Ba2Sc3Sn2O2 in I4/mmm
functional: r²SCAN
density: 5.29 g/cm^3
ΔE vs. competing phases: 213 meV/atom
energy of cohesion: 4.85 eV atom⁻¹
D(EF): 0.44 per eV per atom

Ba3Nb2S7 in I4/mmm
functional: r²SCAN
density: 4.56 g/cm^3
ΔE vs. competing phases: 30 meV/atom
energy of cohesion: 5.15 eV atom⁻¹
D(EF): 0.23 per eV per atom

YSc4Mg5 in P4/mmm
functional: r²SCAN
density: 2.68 g/cm^3

Cu7Zn9 in Pm-3m
functional: LDA
density: 8.96 g/cm^3
ΔE vs. competing phases: 30 meV/atom
D(EF): 0.22 per eV per atom

PbSn2Po3 in I4/mmm
functional: r2SCAN+rVV10
density: 8.56 g/cm^3
ΔE vs. competing phases: 6 meV/atom
energy of cohesion: 3.10 eV atom⁻¹
D(EF): 0.01 per eV per atom

NaCu2ScF8 in C2/m
functional: r2SCAN+U
density: 3.83 g/cm^3
ΔE vs. competing phases: 15 meV/atom

In in Cmcm
functional: r²SCAN
density: 7.15 g/cm^3
experiment: In (distorted ccp, I4/mmm): density 7.31 g/cm³

Ba4AgHgSnSb in R3m
functional: r2SCAN+rVV10
density: 6.34 g/cm^3
energy of cohesion: 3.20 eV atom⁻¹

TaVO5 in P4/n
functional: r2SCAN+rVV10
density: 5.86 g/cm^3
ΔE vs. competing phases: -13 meV/atom
energy of cohesion: 6.77 eV atom⁻¹

Mg2Ga2O5 in Imma, no spin
functional: r²SCAN
density: 4.88 g/cm^3
energy of cohesion: 5.07 eV atom⁻¹

amorphous Co77Ta15Cr8 alloy
functional: r²SCAN
remark: a learned potential made the glass; some cells are partly ordered
density: 10.5 g/cm^3

TiMnFe4 in P-3m1
functional: r²SCAN
density: 7.14 g/cm^3
ΔE vs. competing phases: 88 meV/atom
energy of cohesion: 4.46 eV atom⁻¹
D(EF): 0.76 per eV per atom

AcTaO4 in Pnma
functional: r²SCAN
density: 9.15 g/cm^3
energy of cohesion: 7.32 eV atom⁻¹

ScHfZrN3 in Imm2
functional: r²SCAN
density: 8.47 g/cm^3
ΔE vs. competing phases: 13 meV/atom
energy of cohesion: 7.13 eV atom⁻¹
D(EF): 0.25 per eV per atom

MgSO3·5H2O in P1
functional: r2SCAN+rVV10
density: 2.00 g/cm^3
ΔE vs. competing phases: 32 meV/atom
energy of cohesion: 3.87 eV atom⁻¹

a-Ge29As24Se34.8S12.2
functional: a learned potential
density: 4.162 g/cm^3
number density: 35.593 atoms/nm³
⟨CN⟩: 2.827

Zr4Ir7Ge6 in Im-3m
functional: r²SCAN
density: 12.99 g/cm^3
ΔE vs. competing phases: -54 meV/atom
energy of cohesion: 6.47 eV atom⁻¹
D(EF): 0.20 per eV per atom

Sc2Si in Pnma
functional: r2SCAN+rVV10
density: 3.22 g/cm^3
ΔE vs. competing phases: 60 meV/atom
energy of cohesion: 5.09 eV atom⁻¹
D(EF): 0.46 per eV per atom

Ca2FeSbO6 in I4/m
functional: r2SCAN+U
density: 5.00 g/cm^3

MgBe4Al2Ge2N8 in P2/c
functional: r²SCAN
density: 3.85 g/cm^3
energy of cohesion: 5.10 eV atom⁻¹

Tb3Pt4Si4 in Immm
functional: r²SCAN
density: 11.12 g/cm^3
ΔE vs. competing phases: 8 meV/atom
D(EF): 0.57 per eV per atom

amorphous 49.3B2O3–25.4BaO–25.4SiO2 (mol%)
functional: r2SCAN+rVV10
remark: a learned potential made the glass
density: 2.977 g/cm^3
Young modulus: 45.856 GPa
mean coordination of the cations: 4.148
average nearest-neighbor bond length: 1.906 Å
E_form: -2.778 eV atom⁻¹

amorphous Al42Si40Ta18 oxynitride with 21% N
functional: a learned potential
density: 3.801 g/cm^3
number density: 75.744 atoms/nm³
average cation CN: 4.311

amorphous 68In2O3-32Ga2O3 (mol%)
functional: r2SCAN+rVV10
remark: a learned potential made the glass
density: 6.37 g/cm^3